DFT results

Task: estimate the LDA+SOC result for ZrSSe (P6_3mc).
Answer: cell volume V (Z = 2) 132.6 Å³

Q: What does PBE0 give for Sc5Ge3 (P6_3/mcm)?
A: The cell volume V (Z = 2) is 320.3 Å³.

Q: What does vdW-DF-C09 give for ordered Cd0.5Zn0.5Se (R3m)?
A: The cell volume V (hexagonal axes) is 311.7 Å³ and the number of atoms in the cell is 12.

Q: What does PET-OMAD-S (machine-learned potential) give for chalcopyrite copper gallium disulfide?
A: The cell volume V is 292.3 Å³ and the number of atoms in the cell is 16.

Task: estimate the DFT (LDA) result for MgNbFe2 (Fm-3m).
Answer: cell volume V 204.6 Å³, number of atoms in the cell 16 and volume per atom 12.79 Å³

Task: estimate the DFT-r2SCAN result for CuFe3BaAs3 (Pccm).
Answer: cell volume V (Z = 4) 600.3 Å³

Task: estimate the r2SCAN+U result for MnCu2Gd2La2O10 (P2_1/c).
Answer: cell volume V (34 atoms) 418.5 Å³

Q: What does PET-OMAD-S (machine-learned potential) give for calcium acetylide-I (I4/mmm)?
A: The cell volume V is 92.50 Å³, the number of atoms in the cell is 6 and the volume per atom is 15.42 Å³.